Calculations on In2GaAlP4 in Pm with GFN1-xTB (tight binding) yield a cell volume V of 191.0 Å³ and a number of atoms in the cell of 8.

With r²SCAN, we obtain for Sr2Si3 in Cmcm a cell volume V of 492.0 Å³ and a number of atoms in the cell of 20.

With HSE06, we obtain for ordered Cd0.8Hg0.2Te in R3m a unit cell volume (hexagonal axes) of 1060 Å³, a number of atoms in the cell of 30 and a volume per atom of 35.34 Å³.

Calculations on Ge3C in C2/m with PET-MAD-S 1.6 (machine-learned potential) yield a cell volume of 269.6 Å³, a number of atoms in the cell of 16 and a volume per atom of 16.85 Å³.

With r²SCAN, we obtain for Eu6AgIn in P-6m2 a volume of the unit cell of 265.8 Å³, a number of atoms in the cell of 8 and a volume per atom of 33.22 Å³.

Calculations on alpha-zinc dichloride with PBEsol yield a unit cell volume (12 atoms) of 305.1 Å³.

Calculations on fluorite-type AuGa2 with PET-OMAD-S (machine-learned potential) yield a unit cell volume of 224.8 Å³ and a number of formula units Z of 4.

With optPBE-vdW, we obtain for ordered Zr0.5Ti0.5SnC2 in P3m1 a conventional cell volume (8 atoms) of 127.1 Å³.

Calculations on Sr3OS2 in P-3m1 with r2SCAN+D3(BJ) yield a unit cell volume (6 atoms) of 140.3 Å³.

Calculations on magnesium germanium nitride (MgGeN2) in P3m1 with r2SCAN+D3(BJ) yield a cell volume of 47.44 Å³ and a number of formula units Z of 1.

Calculations on Ta4MnNb5Ni2 in C2/m with r²SCAN yield a unit cell volume of 393.3 Å³ and a number of atoms in the cell of 24.

With r²SCAN, we obtain for ScZrRu4Al4 in Cmmm a volume of the conventional unit cell of 300.4 Å³ and a number of formula units Z of 2.

Calculations on ordered In0.4Ga0.4Al0.2As in I-4m2 with PET-OMAD-S (machine-learned potential) yield a conventional cell volume (20 atoms) of 497.3 Å³.

With rVV10, we obtain for Nb3Cu in Pm-3n a cell volume V of 136.9 Å³, a number of atoms in the cell of 8 and a volume per atom of 17.12 Å³.

Calculations on Li2Ti4O9 in P2_1/m with HSE06 yield a cell volume V (Z = 2) of 339.6 Å³ and a volume per atom of 11.32 Å³.

Calculations on MgZn3S3Se in R3m with AM05 yield a conventional cell volume (hexagonal axes) of 503.6 Å³ and a number of formula units Z of 3.

Calculations on FrLiHgSe2 in I-4m2 with r²SCAN yield a unit cell volume (Z = 2) of 296.2 Å³.

With r²SCAN, we obtain for Li5Sc2TaO8 in C2 a unit-cell volume (Z = 2) of 309.1 Å³.

With LDA, we obtain for metallic rhodium (Rh) in R-3m a unit cell volume (hexagonal axes, 9 atoms) of 119.4 Å³.

Calculations on HfSn3S6Se2 in P3m1 with rev-vdW-DF2 yield a conventional cell volume (12 atoms) of 284.5 Å³.

Calculations on beta-elemental tin with PET-OMAD-S (machine-learned potential) yield a conventional cell volume (4 atoms) of 107.1 Å³ and a volume per atom of 26.78 Å³.

With r²SCAN, we obtain for Sr8Fe3N8 in C2/m a volume of the unit cell (38 atoms) of 714.4 Å³.

With r²SCAN, we obtain for NaLaNb4O12 in I4/mmm a conventional cell volume of 488.5 Å³ and a number of atoms in the cell of 36.

Calculations on α-HGaO2 in Pnma with PBEsol yield a unit cell volume of 130.4 Å³ and a number of formula units Z of 4.